DFT results

Q: What does r2SCAN+U, scaled to measurement give for ZnCdPb2Br8 (I-4)?
A: The photoluminescence (PL) emission energy of divalent manganese from r2SCAN with a Hubbard U correction is 2.35 eV.